Calculated properties

compound	space group	case	theory	remark	result
Cu2 La1 Zn10	No. 69	-	DFT-r2SCAN	-	density of states at the Fermi energy 0.28 per eV per atom
P1 Pt3 Y1	No. 107	-	BEEF-vdW	-	formation energy from the elements -0.96 eV per atom
Cu1 Th2	No. 140	-	DFT-r2SCAN	-	interband contribution to ε_2 at 3 eV 9.6; interband contribution to ε_2 at 5 eV 6.1
Ga3HfCl7	Cm	-	r²SCAN+rVV10	-	m*_h,∥c 0.57 m0; b-axis hole effective mass 1.4 m0; m_h* (⊥ bc plane) 9.7 m0
Hf3 Sn3 Ti2	No. 193	-	DFT-r2SCAN	-	bulk resistivity times mean free path along the axis where the product is largest 35.1 ×10⁻¹⁶ Ω m²
Y2Sn3S6	C2/m	-	HSE06+D3	-	calculated electronic band gap 1.82 eV
La1 P1 Se1	No. 62	-	r²SCAN+rVV10	-	E above hull 0.0 meV atom⁻¹; E_coh 5.29 eV per atom; mass density 5.56 g cm⁻³
kyawthuite (BiSbO4)	-	start: HSE06	G0W0@HSE06 with spin-orbit coupling	-	calculated electronic band gap 4.83 eV
Fe2 Ga1 Ni1	No. 216	(110) surface plane, 8.0 Å film	DFT-HSE06	doubtful: it includes the strain energy of another functional's geometry	specific surface energy 1.47 J m-2
FrCuAmS3	Cmcm	-	r²SCAN+rVV10	-	centre of gravity of the occupied S 3p states with respect to the Fermi energy -2.69 eV
As1 Ga1	-	-	PBEsol, with HSE06's band energies	-	momentum relaxation time τ_m for holes 110 fs; mobility of holes along the most favourable axis, computed using full matrix elements 470 cm² V⁻¹ s⁻¹; magnitude of the Seebeck coefficient at a hole concentration of 10¹⁸ cm⁻³ in that model 380 uV/K; hole DOS effective mass from the HSE06 band structure 0.61 m0; electron weighted mobility μ_w (mobility × DOS mass^(3/2)) 210 cm² V⁻¹ s⁻¹; product of the hole mobility and the 3/2 power of the relative DOS effective mass 230 cm² V⁻¹ s⁻¹
NaNiCo3O8	C2/m	-	r²SCAN+U	-	formation energy from the elements -1.09 eV per atom